| crystal | space group | system | functional | θ_D from the mean sound velocity [K] |
|---|---|---|---|---|
| Al3MoO12W2 | C2/m | - | CHGNet 0.3.0 (machine-learned potential) | 490.2 |
| PbPu | Cmmm | - | MACE-MPA-0 (machine-learned potential) | 154.2 |
| Mg2SnTe4 | I-42m | - | optPBE-vdW | 152.1 |
| BaLaNbO6Zn | P1 | - | HSE06 | 423.6 |
| ordered Hg0.25Mg0.75Te | Pmm2 | - | r2SCAN | 174.0 |
| Cd5ZnTe4Se2 | Cm | - | PBEsol | 172.9 |
| GaAl4BAs6 | P3m1 | - | r2SCAN | 404.4 |
| Al5CoTi2 | C2/m | - | HISS | 595.4 |
| Ga2N4SnZn | Pm | - | PBEsol | 516.2 |
| AuNi2Pt2Sc | Imm2 | - | MACE-MPA-0 (machine-learned potential) | 297.5 |
| Al4BiPSb2 | P-4m2 | - | LDA | 287.2 |
| ordered HgS0.25Te0.75 | Cm | - | PBEsol | 136.1 |
| BiSbSc2 | P3m1 | 2 + 2 superlattice | MACE-MPA-0 (machine-learned potential) | 261.8 |
| Ag4ScY | C2/m | - | PBEsol | 273.7 |
| CaScSe2 | P4/mmm | - | LDA | 376.6 |
| In4SnO8 | C2/m | - | PBEsol | 307.8 |